Computed values

At the DFT-HSE06 level, zinc-blende BeTe(110) grown on cubic AlAs(110) (remark: this method missed its lab check) shows a conduction band step from AlAs to BeTe of 0.69 eV.

At the HSE06+SOC level, GaSb$_{0.125}$As$_{0.875}$/GaAs, (001) orientation, at the in-plane lattice constant of GaAs shows a conduction band step from GaSb0.125As0.875 to GaAs of 0.032 eV, a valence band step from GaAs to GaSb0.125As0.875 of 0.215 eV, a calculated bandgap of GaSb0.125As0.875 of 1.057 eV and a calculated bandgap of GaAs of 1.304 eV.

According to r2SCAN+rVV10, neutral interstitial oxygen ($\mathrm{O_{i}}$) in monoclinic Co$_2$La$_3$Sn$_7$ (P2/m) (24-atom cell) has a D(E) averaged from about 0.4 eV below to about 0.4 eV above E$_F$ of 0.560 states/eV per atom.

At the DFT-r2SCAN level, monoclinic Ca$_2$In$_3$MgRh$_2$ (Cm) shows a N(E$_F$) of 0.45 per eV per atom.

At the r2SCAN+U+rVV10 level, triclinic C$_{10}$H$_{22}$MnN$_4$O$_{16}$P$_4$ (P-1) shows a m*$_h$ (12° off [110]) of 20 m_e.

At the DFT-r2SCAN level, tetragonal AlCa$_4$Mg$_3$ (P4/mmm) shows a R(450 nm) of 56 %, a R(550 nm) of 60 %, a R(633 nm) of 60 % and a R(650 nm) of 60 %.

At the DFT-r2SCAN level, the (10-10) surface of Ir6Sn5B2 (P-62m) (ending in Sn over Sn and 2 Ir) shows a surface formation energy of 1.26 J m-2.

At the r2SCAN+D3(BJ)-ATM level, triclinic AlSeTe$_3$TlZn (P1) shows a heat of formation of -0.46 eV atom⁻¹.

According to PBEsol+SOC, hexagonal Ru$_3$W (P-6m2) has an intrinsic resistivity at 300 K of 17.0 μΩ·cm.

At the SCAN level, Nb3V2Zn (Cmmm) (remark: doubtful: it includes the strain energy of another functional's geometry) shows a mixing enthalpy with respect to Cmmm V$_5$Zn and Cmmm Nb$_5$Zn of 28.55 meV/atom.

At the r2SCAN+SOC level, tetragonal CdTe$_2$Zn (P-4m2) shows a Seebeck coefficient S (undoped, DOS scattering, 600 K) of -969 uV/K and a Seebeck coefficient S (undoped, DOS scattering, 900 K) of -650 uV/K.

At the r2SCAN+rVV10 level, a lithium substitutional on molybdenum ($\mathrm{Li_{Mo}}$) in Cr3Si-type AlMo$_3$ (1 in 24) shows a substitution energy E$_{sub}$ of 2.22 eV.